Calculated properties

According to GGA-PBEsol, hexagonal SnAgAu2 (P-6m2) has a unit cell volume of 84.57 Å³ and a number of formula units Z of 1.